First-principles data

amorphous Ge0.24As0.11Sb0.34Te0.31 / r²SCAN with HSE06's shift (remark: a learned potential made the glass; this method failed a lab check: Tauc gap, between like materials) / computed Tauc gap energy ET 0.294 eV
trigonal SrRuOsO6 in P312, #149, T = 600 K / r²SCAN / intragrain lattice thermal conductivity along a for a grain size of 100 nm 2.7 W m⁻¹ K⁻¹ / b-axis lattice thermal conductivity of a single 100 nm grain 2.7 W m⁻¹ K⁻¹ / grain-interior phonon thermal conductivity parallel to c at 100 nm grain size 1.2 W m⁻¹ K⁻¹